Calculated properties

GGA-PBEsol predicts that SnNi5 (No. 65) has a conventional cell volume (12 atoms) of 140.7 Å³.
r²SCAN gives ordered ZnSe0.0625S0.9375 (No. 217) a conventional cell volume (64 atoms) of 1264 Å³.
r2SCAN+rVV10 gives Cu2Ca3O5 (No. 71) a conventional cell volume (Z = 2) of 239.4 Å³ and a volume per atom of 11.97 Å³.
r²SCAN gives SrCaZn2Si2 (P-3m1) a conventional cell volume (6 atoms) of 134.3 Å³ and a volume per atom of 22.39 Å³.
r2SCAN+U predicts that Cr2Mn3F12 (No. 148) has a conventional cell volume (hexagonal axes) of 644.6 Å³ and a number of atoms in the cell of 51.
r²SCAN predicts that RhAs3 (Im-3) has a conventional cell volume (Z = 8) of 614.1 Å³.
GGA-PBEsol predicts that ordered Hg0.5Zn0.5Se0.75Te0.25 (No. 5) has a conventional cell volume (16 atoms) of 428.3 Å³.
HSE predicts that LiSr2AsO (P4/mmm) has a conventional cell volume of 105.6 Å³, a number of atoms in the cell of 5 and a volume per atom of 21.12 Å³.
PBE+D3(BJ) predicts that VBiS4 (No. 187) has a conventional cell volume (Z = 1) of 120.6 Å³.
r²SCAN predicts that IrRhSr (No. 74) has a conventional cell volume of 227.8 Å³ and a number of formula units Z of 4.
r²SCAN predicts that Ba2MgMoO6 (Fm-3m) has a conventional cell volume of 530.8 Å³ and a number of formula units Z of 4.
GGA-PBEsol gives MgPo (No. 216) a conventional cell volume (8 atoms) of 291.1 Å³.
r²SCAN gives Na2Mg2AlP3O12 (No. 5) a conventional cell volume of 572.0 Å³, a number of formula units Z of 2 and a volume per atom of 14.30 Å³.
HSEsol gives Ga3AlZn4Ca2 (No. 21) a conventional cell volume of 373.7 Å³ and a number of formula units Z of 2.
r2SCAN+U predicts that Co6OF11 (No. 8) has a conventional cell volume (Z = 2) of 412.9 Å³.
GGA-PBEsol predicts that ordered Hf0.5Ti0.5O2 (No. 166) has a conventional cell volume (hexagonal axes, 18 atoms) of 177.2 Å³ and a volume per atom of 9.846 Å³.
r2SCAN+rVV10 gives Sn3Co4YSb9 (No. 146) a conventional cell volume (hexagonal axes, Z = 3) of 1119 Å³ and a volume per atom of 21.94 Å³.
GGA-PBEsol predicts that stannite Cu2ZnSiTe4 (I-42m) has a conventional cell volume (Z = 2) of 418.1 Å³ and a volume per atom of 26.13 Å³.
r²SCAN predicts that Cu2InGaSe4 (I-42m) has a conventional cell volume of 370.0 Å³, a number of formula units Z of 2 and a volume per atom of 23.13 Å³.
r²SCAN gives Bi6Sr4O19 (No. 197) a conventional cell volume (Z = 2) of 917.6 Å³.
PET-OMAD-S (machine-learned potential) gives half-Heusler ZrIrAs (F-43m) a conventional cell volume (12 atoms) of 227.4 Å³.
r²SCAN gives Cu5Pt (No. 123) a conventional cell volume (Z = 1) of 73.01 Å³ and a volume per atom of 12.17 Å³.
PET-MAD-S 1.6 (machine-learned potential) predicts that Mg5Cd3S8 (P222) has a conventional cell volume of 378.1 Å³, a number of formula units Z of 1 and a volume per atom of 23.63 Å³.
r²SCAN gives Ti2ZrNbSi8 (No. 38) a conventional cell volume (Z = 2) of 359.3 Å³.